Simulation summary

With r2SCAN meta-GGA, we obtain for CaFe2PSi [I4mm, #107] a cell volume V of 145.6 Å³ and a number of formula units Z of 2.

With r2SCAN meta-GGA, we obtain for AlCoMgO4 [P4122, #91] a cell volume V of 263.8 Å³ and a number of formula units Z of 4.

Calculations on Cs7F11V2 [P-6, #174] with r2SCAN+U yield a cell volume V (20 atoms) of 477.6 Å³.

With DFT (PBEsol), we obtain for Au3Cu3Pt2 [P2/m, #10] a cell volume V (8 atoms) of 116.8 Å³.

Calculations on HfN2Nb [P3m1, #156] with DFT (PBE) yield a cell volume V (4 atoms) of 56.26 Å³.

With rev-vdW-DF2, we obtain for GeSn [P63/mmc, #194] (remark: doubtful: it relaxed to a cell whose proportions differ from the given one's by over 8%) a cell volume V of 102.4 Å³ and a number of atoms in the cell of 4.

With r2SCAN meta-GGA, we obtain for HfMg4Sc6Zr [I4/mmm, #139] a cell volume V (24 atoms) of 565.1 Å³.

With optPBE-vdW, we obtain for Se2Te [C2/m, #12] a cell volume V (6 atoms) of 175.1 Å³ and a volume per atom of 29.18 Å³.

With r2SCAN meta-GGA, we obtain for BaFO2Sb [Cmcm, #63] a cell volume V (Z = 4) of 372.8 Å³.

With PW91, we obtain for Ge4SiSn3 [P-43m, #215] a cell volume V of 226.2 Å³ and a number of formula units Z of 1.

Calculations on CuGeIn [F-43m, #216] with PET-OMAD-S (machine-learned potential) yield a cell volume V of 234.3 Å³ and a number of atoms in the cell of 12.

With r2SCAN meta-GGA, we obtain for HLaPdSi [P4/nmm, #129] a cell volume V (8 atoms) of 138.3 Å³.

Calculations on K2CuSb [Cmcm] with PET-OMAD-S (machine-learned potential) yield a cell volume V of 501.4 Å³, a number of atoms in the cell of 16 and a volume per atom of 31.34 Å³.

With PBE+D3(BJ), we obtain for SnS2 (tin disulfide) [Pa-3, #205] a cell volume V (12 atoms) of 251.7 Å³.

With r2SCAN meta-GGA, we obtain for LiCd2InS4 [I-42m] a cell volume V of 386.0 Å³, a number of formula units Z of 2 and a volume per atom of 24.12 Å³.

Calculations on C9H20N2O4 [Cmc21, #36] with r2SCAN+rVV10 yield a cell volume V of 1099 Å³ and a number of formula units Z of 4.

Calculations on O12P2PbSiSn4 [P21, #4] with r2SCAN+rVV10 yield a cell volume V (Z = 2) of 594.8 Å³ and a volume per atom of 14.87 Å³.

Calculations on Cu2Mg3Se5 [R-3m, #166] with DFT (PBEsol) yield a cell volume V (hexagonal axes, 30 atoms) of 560.2 Å³.

With r2SCAN meta-GGA, we obtain for As3GeSc4 [Pm-3m, #221] a cell volume V (Z = 1) of 165.0 Å³.

With DFT-LDA, we obtain for HfMo2S8W [P-6m2, #187] a cell volume V of 213.0 Å³ and a number of atoms in the cell of 12.

With DFT (PBE), we obtain for Ba2Bi2Zn [Ibam, #72] a cell volume V of 770.8 Å³ and a number of atoms in the cell of 20.

Calculations on InLi2Pd [F-43m, #216] with DFT (PBEsol) yield a cell volume V (Z = 4) of 251.5 Å³.

With DFT (PBE), we obtain for Y3Co6Al2 [Im-3m] a cell volume V (44 atoms) of 703.1 Å³.

With DFT (PBE), we obtain for As2BiMg6Sb [Ama2, #40] a cell volume V of 1102 Å³ and a number of formula units Z of 4.